Y2CoIrSi4 (Amm2, no. 38) / r2SCAN / hull distance: 22 meV per atom / E_coh per atom: 5.72 eV/atom / DOS(EF): 0.41 per eV per atom / unrenormalized Sommerfeld coefficient γ0: 7.68 mJ/(mol K²) / density: 6.62 g/cm^3 / E_form (SOC): -0.867 eV/atom
Ti2Pd8As (Immm) / r2SCAN / hull distance: 61 meV per atom / E_coh per atom: 4.62 eV/atom / DOS(EF): 0.34 per eV per atom / unrenormalized Sommerfeld coefficient γ0: 8.8 mJ/(mol K²) / density: 10.02 g/cm^3
Ba3Ni2Ga9 (Immm, no. 71) / r2SCAN / hull distance: 112 meV per atom / E_coh per atom: 3.34 eV/atom / DOS(EF): 0.39 per eV per atom / unrenormalized Sommerfeld coefficient γ0: 13.0 mJ/(mol K²) / density: 6.27 g/cm^3
FrRbAg2F5 (P4/mmm, no. 123) / r2SCAN / hull distance: 4 meV per atom / DOS(EF): 0.22 per eV per atom / unrenormalized Sommerfeld coefficient γ0: 4.59 mJ/(mol K²) / density: 6.09 g/cm^3 / E_form (SOC): -2.039 eV/atom